Computed values

delafossite CuCoO2 [R-3m]
functional: r2SCAN+U shifted to the HSE06 gap
calculated energy difference ΔE (absorption onset minus band gap): 0.79 eV
photon energy at which the direct absorption coefficient reaches 10 μm⁻¹: 3.22 eV
α_direct at λ = 589 nm: 0.00 per μm
limiting efficiency of a 0.5-micrometre-thick solar cell based on the direct absorption spectrum: 2.0 %